Calculated properties

CuMoCl4 (R-3, No. 148) was studied in r²SCAN+rVV10, where its unit cell volume (hexagonal axes) equals 1317 Å³ and its number of atoms in the cell equals 54.
Sb2Se3 (Pnma, No. 62) was studied in LDA, where its unit cell volume equals 522.8 Å³ and its number of atoms in the cell equals 20.
MgCu2SiS2Se2 (Fmm2, No. 42) was studied in LDA, where its unit cell volume equals 614.8 Å³ and its number of atoms in the cell equals 32.
Within r²SCAN+rVV10, Pb2H4O2SSe (Pc, No. 7) is found to have a unit cell volume of 338.1 Å³ and a number of formula units Z of 2.
barite-type PbCrO4 was studied in r²SCAN+rVV10, where its unit cell volume (24 atoms) equals 335.3 Å³.
Within N12, Ni3In (P6_3/mmc, No. 194) is found to have a unit cell volume (8 atoms) of 100.5 Å³ and a volume per atom of 12.56 Å³.
Within r²SCAN+SOC, SrTiH4 (R-3m, No. 166) is found to have a unit cell volume (hexagonal axes) of 192.5 Å³ and a number of atoms in the cell of 18.
Sc3AuZn3Si2 (P-62m, No. 189) was studied in r²SCAN+SOC, where its unit cell volume equals 152.2 Å³ and its number of formula units Z equals 1.
La2NiZn (Amm2, No. 38) was studied in PET-OMat-S (machine-learned potential), where its unit cell volume (Z = 2) equals 203.5 Å³.
KBeAs (P-6m2, No. 187) was studied in PBEsol, where its unit cell volume equals 66.84 Å³, its number of formula units Z equals 1 and its volume per atom equals 22.28 Å³.
Within HSE06, CsLaIn2Br6 (R3, No. 146) is found to have a unit cell volume (hexagonal axes, 30 atoms) of 1337 Å³.
Within r²SCAN, Ti2Sn (P6_3/mmc, No. 194) is found to have a unit cell volume of 109.2 Å³, a number of formula units Z of 2 and a volume per atom of 18.20 Å³.
Within PET-OMat-S (machine-learned potential), Cr3Ir13 (Amm2, No. 38) is found to have a unit cell volume (32 atoms) of 450.0 Å³.
PrSiC6 (P6/mmm) was studied in r²SCAN+rVV10, where its unit cell volume (Z = 2) equals 190.9 Å³.
TaNbMo3 (R3m, No. 160) was studied in PBE, where its unit cell volume (hexagonal axes) equals 249.9 Å³ and its number of atoms in the cell equals 15.
stannite Cu2CdGeSe4 (I-42m) was studied in PBEsol, where its unit cell volume (16 atoms) equals 363.3 Å³.
NbPdSi (Pnma, No. 62) was studied in PBE, where its unit cell volume (Z = 4) equals 183.5 Å³.
Within PBEsol, BaHgBi (P6_3/mmc, No. 194) is found to have a unit cell volume of 201.7 Å³ and a number of formula units Z of 2.
Within optB88-vdW, WSTe (P-6m2, No. 187) is found to have a unit cell volume (Z = 2) of 134.4 Å³.
Ti3RuZn2 (P4/mmm, No. 123) was studied in MACE-MPA-0 (machine-learned potential), where its unit cell volume (Z = 1) equals 91.19 Å³.
CrFe2GaGe2 (Amm2, No. 38) was studied in r²SCAN, where its unit cell volume equals 181.7 Å³ and its number of atoms in the cell equals 12.
Within PET-MAD-S 1.6 (machine-learned potential), HfZr3CN3 (R3m, No. 160) is found to have a unit cell volume (hexagonal axes) of 295.0 Å³ and a number of atoms in the cell of 24.
CaN (R-3m) was studied in HSE06, where its unit cell volume (hexagonal axes) equals 94.02 Å³ and its number of formula units Z equals 3.
Cs2Au6Br (P-3, No. 147) was studied in optB86b-vdW, where its unit cell volume (9 atoms) equals 272.5 Å³ and its volume per atom equals 30.28 Å³.